{"formula": "Cu2Te3Ti(20-1)", "sg": "C2/m, no. 12", "xc": "RPBE", "remark": "relaxed again to a volume 9% larger than its try's", "RPBE ΔE_ads(*N) [eV]": 1.26}
{"formula": "C2CePa(10-14)", "sg": "R-3m, no. 166", "xc": "RPBE", "RPBE ΔE_ads(*N) [eV]": -1.51}